Simulation summary

Task: estimate the r2SCAN+U result for tetragonal Ca2FeO4 (space group No. 139).
Answer: ωp 2.57 eV, Fermi-surface rms average of vF 5.93 ×10⁵ m/s, resistivity–mean free path product (ρλ) 44.8 ×10⁻¹⁶ Ω m², smallest principal plasma frequency 0.83 eV, ħω_p (max) 3.09 eV and ρλ product along the best axis 31.1 ×10⁻¹⁶ Ω m²

Q: What does DFT-r2SCAN give for orthorhombic As2PtSr (space group No. 63)?
A: The ωp is 4.45 eV, the Fermi-surface rms average of vF is 7.74 ×10⁵ m/s, the resistivity–mean free path product (ρλ) is 19.9 ×10⁻¹⁶ Ω m², the smallest principal plasma frequency is 2.65 eV, the ħω_p (max) is 5.60 eV and the ρλ product along the best axis is 14.2 ×10⁻¹⁶ Ω m².